DFT results

tetragonal MoGeSi in P4/nmm
functional: r2SCAN+rVV10
formation enthalpy: -0.31 eV atom⁻¹

trigonal Se₂S in P3m1
functional: rev-vdW-DF2
formation enthalpy: 0.17 eV atom⁻¹